| Formula | Symmetry | System | Method | Remark | Result | experiment |
|---|---|---|---|---|---|---|
| Ba4PtTi3O12 | P3m1 | - | r²SCAN | - | barium 5p occupation number per atom 5.9; occupied Ba 5p band center relative to the valence band maximum -11.26 eV; platinum 5d occupation number per atom 7.6; occupied Pt 5d band center relative to the valence band maximum -4.13 eV; titanium 3d occupation number per atom 2.0; occupied Ti 3d band center relative to the valence band maximum -3.93 eV | - |
| ZrV2N3 | R32 | on the lattice of ZrNb2N3 | SCAN+rVV10 | - | net magnetization 0.2 μB/atom | - |
| C<sub>9</sub>H<sub>12</sub>Cl<sub>2</sub>NO<sub>4</sub>P | P-1 | - | r2SCAN+rVV10 shifted to the HSE06 gap | - | optical absorption edge at 1 μm⁻¹ (direct transitions only) 3.45 eV; theoretical energy difference ΔE (absorption onset minus band gap) 0.01 eV; optical absorption edge at 10 μm⁻¹ (direct transitions only) 3.50 eV; 589 nm absorption coefficient due to k-conserving transitions 0.00 per μm; photovoltaic efficiency limit of a 0.5 μm film from direct optical transitions 1.5 % | - |
| CuBSSe | I2<sub>1</sub>2<sub>1</sub>2<sub>1</sub> | - | r²SCAN | - | V/N 15 Å³ per atom | - |
| K<sub>2</sub>GeAs<sub>2</sub> | Ibam | electrons | HSE06+SOC | - | maximum PF/τ at 300 K 11 ×10¹⁰ W/(m K² s); maximum PF/τ at 600 K 32 ×10¹⁰ W/(m K² s); maximum PF/τ at 900 K 50 ×10¹⁰ W/(m K² s) | - |
| Ta<sub>4</sub>Mn<sub>3</sub>Ru | Pmmm | - | r²SCAN | - | electric field gradient V<sub>zz</sub> at Ru 3.32 ×10²¹ V/m²; ruthenium electric field gradient (EFG) asymmetry parameter 0.34; Ru NQCC (absolute value) 36.9 MHz; Ru NQR frequency ν<sub>NQR</sub> (highest line) 10.8 MHz | - |
| CaLaFeVO<sub>6</sub> | Pc | neutral O vacancy defect (Va<sub>O</sub>), under O-rich growth conditions, 2a site at x = 0.06, y = 0.03, z = 0.29 | r2SCAN+U | - | total magnetic moment change ΔM 0.0 μB | - |
| Sr<sub>3</sub>LaAl<sub>3</sub>TaO<sub>12</sub> | Cmmm | - | r²SCAN | - | Sr 4d partial density of states at the Fermi level per eV per Sr atom 0.034; La 5d partial density of states at the Fermi level per eV per La atom 0.045; La 4f partial density of states at the Fermi level per eV per La atom 0.043; Al 3p partial density of states at the Fermi level per eV per Al atom 0.005; Ta 5d partial density of states at the Fermi level per eV per Ta atom 0.007; O 2p partial density of states at the Fermi level per eV per O atom 0.43 | - |
| Zr6ZnN | P-1 | Hf substituting for Zr (13-fold site), 1 in 18 | PBEsol | - | electronic density of states near the Fermi level (within about 0.4 eV) 0.854 states/eV per atom | - |
| HfZrTi<sub>2</sub>Se<sub>2</sub>Te<sub>6</sub> | Pm | (2+2) SL | rev-vdW-DF2 | - | electronic density of states near the Fermi level (within about 0.4 eV) 0.447 states/eV per atom | - |
| HgCdS<sub>2</sub>(01-18) surface | R3m | HgCdS<sub>2</sub> termination above HgCdS<sub>2</sub> | r2SCAN+rVV10 | - | mean surface excess energy per unit area 0.47 J/m²; mean surface stress (f<sub>xx</sub> + f<sub>yy</sub>)/2 (tension positive) 0.2 N/m | - |
| monoclinic ZrO<sub>2</sub> | P2<sub>1</sub>/c | self-trapped hole | r²SCAN | - | E<sub>ST</sub> 0.36 eV; trap level above the valence band edge 1.11 eV; distortion energy E<sub>dist</sub> 0.75 eV; migration barrier 0.04 eV | - |
| PtRhTe<sub>2</sub> | Amm2 | - | r²SCAN | - | real part of the relative permittivity at 633 nm 2.5; imaginary permittivity ε″ at 633 nm 17 | - |
| Y<sub>2</sub>PdGe<sub>6</sub> | Amm2 | - | r²SCAN | - | Im ε<sub>inter</sub> at ħω = 0.5 eV 64; Im ε<sub>inter</sub> at ħω = 0.75 eV 55; Im ε<sub>inter</sub> at ħω = 1 eV 41; Im ε<sub>inter</sub> at ħω = 1.25 eV 33; Im ε<sub>inter</sub> at ħω = 1.5 eV 30; Im ε<sub>inter</sub> at ħω = 2 eV 21 | - |
| YTh<sub>2</sub>P<sub>3</sub> | Immm | - | r²SCAN | - | L* value 57; a* -3; CIELAB yellow-blue coordinate b* -9; CIELAB chroma C* 9 | - |
| Ca3Mn2Si4O14 | C2/c | - | r2SCAN+U | - | theoretical smallest direct band-gap energy E<sub>g</sub>,dir 2.26 eV | - |
| Y<sub>3</sub>ScSi<sub>2</sub>C | Immm | - | r²SCAN | - | ⟨V<sub>Bader</sub>⟩(Y) 16.5 Å^3; ⟨V<sub>Bader</sub>⟩(Sc) 11.2 Å^3; ⟨V<sub>Bader</sub>⟩(Si) 38.6 Å^3; ⟨V<sub>Bader</sub>⟩(C) 16.7 Å^3 | - |
| SrPb3Se4 | I4/mmm | - | r2SCAN+rVV10 | - | electric field gradient V<sub>zz</sub> at Sr 0.91 ×10²¹ V/m²; strontium electric field gradient (EFG) asymmetry parameter 0.00; Sr NQCC (absolute value) 6.69 MHz; Sr NQR frequency ν<sub>NQR</sub> (highest line) 1.11 MHz | - |
| Cs2BaSrF6 | Fm-3m | - | MS1 | doubtful | direction-averaged hole mass m<sub>h</sub> (harmonic mean) 1.590 m₀ | - |
| AuAgBr<sub>6</sub> | R-3 | - | BEEF-vdW | without LO-TO splitting | ω<sub>max</sub>(Γ) 180 cm-1 | - |
| MoIr<sub>3</sub>/Ga<sub>2</sub>AsSb (001) | - | - | r2SCAN with HSE06 band edges | this method failed its lab check | electron barrier height 0.11 eV; hole barrier height 0.30 eV | - |
| MgHg<sub>2</sub>ZnTe<sub>4</sub> | I-42m | temperature: 300 | PBEsol | - | PBEsol phonon thermal conductivity in the c direction at 300 K from the Boltzmann transport equation 1.09 W m⁻¹ K⁻¹ | - |
| GaAs | - | Sn–Cu defect pair (SnGa–CuGa) | HSE06 | at or just beyond a band edge in HSE06 | (1+/0) charge transition level above the VBM -0.02 eV; (1+/0) charge transition level below the CBM 1.37 eV | - |
| Li2AgRuF8 | Cmmm | - | r²SCAN | - | m<sub>e</sub>* 1.40 m₀ | - |
| Cd<sub>2</sub>PbSiPAs<sub>3</sub> | P1 | - | PBEsol | - | Debye temperature from elastic constants 236.5 K | - |
| CaCuGe | Pnma | - | r²SCAN | - | K<sub>0</sub> 69 GPa | - |
| amorphous Hf<sub>0.47</sub>Ta<sub>0.37</sub>W<sub>0.16</sub>O<sub>2.34</sub> | - | - | r²SCAN | a learned potential made the glass | DC dielectric constant 16.754 | - |
| Fe<sub>3</sub>O<sub>4</sub> | C2/m | - | r2SCAN+U | - | maximum local moment m<sub>max</sub> 3.92 μB; μ_0M_s 0.61 T; lowest energy among non-FM spin configurations, referenced to FM -183 meV per magnetic atom | Fe3O4 (Fd-3m): ordered moment = 3.7 μB (powder, for Fe, 298 K, B (octahedral) site, room temperature uncertain); Fe3O4 (magnetite, Fd-3m): saturation magnetisation = 0.603 T (298 K) |
| ZnCoAl<sub>4</sub>O<sub>8</sub> | F-43m | 600 K | r2SCAN+U | - | κ<sub>lat</sub> 13 W m⁻¹ K⁻¹; monoisotopic lattice thermal conductivity 13 W m⁻¹ K⁻¹; lattice contribution to the thermal conductivity with 100 nm grains 8.8 W m⁻¹ K⁻¹; lattice heat diffusivity 3.2 mm²/s; volumetric heat capacity at constant volume 3.93 MJ/(m³ K); heat-capacity-weighted phonon–phonon linewidth in per cent of frequency 1.9 | - |
| Mn2RhPt5 | Pbam | - | r²SCAN | - | plasma frequency 5.22 eV; root-mean-square Fermi velocity 4.70 ×10⁵ m/s; electrical resistivity times electron MFP 9.23 ×10⁻¹⁶ Ω m²; minimum plasma frequency 5.16 eV; max. plasma freq. 5.27 eV; product of resistivity and electron mean free path along the most favourable axis 9.00 ×10⁻¹⁶ Ω m² | - |
| Ba<sub>3</sub>CuTa<sub>2</sub>O<sub>9</sub> | C2/m | - | r2SCAN shifted to the HSE06 gap | - | optical absorption edge at 1 μm⁻¹ (direct transitions only) 3.73 eV; theoretical energy difference ΔE (absorption onset minus band gap) 0.10 eV; optical absorption edge at 10 μm⁻¹ (direct transitions only) 4.64 eV; 589 nm absorption coefficient due to k-conserving transitions 0.00 per μm; photovoltaic efficiency limit of a 0.5 μm film from direct optical transitions 0.4 % | - |
| Ba<sub>2</sub>CoUO<sub>6</sub> | Fm-3m | - | r2SCAN+U | has imaginary modes; without LO-TO splitting | ω<sub>max</sub>(Γ) 734 cm-1 | - |